DFT results

According to r²SCAN+rVV10, tantalum(IV) sulfide [R-3m] has a monolayer thickness excluding van der Waals radii of 3.04 Å, a relaxation strain of the exfoliated layer of 0.2 %, a layer-to-layer distance in the crystal of 6.08 Å and a minimum interatomic separation between neighbouring layers of 3.61 Å. At the r²SCAN+rVV10 level, europium oxybromide [P4/nmm] shows a monolayer thickness excluding van der Waals radii of 5.67 Å, a relaxation strain of the exfoliated layer of -0.8 %, a layer-to-layer distance in the crystal of 8.07 Å and a minimum interatomic separation between neighbouring layers of 3.73 Å. According to r²SCAN+rVV10, C2H5LiO2 [Pbca] has a monolayer thickness excluding van der Waals radii of 6.53 Å, a layer-to-layer distance in the crystal of 7.88 Å and a minimum interatomic separation between neighbouring layers of 2.28 Å.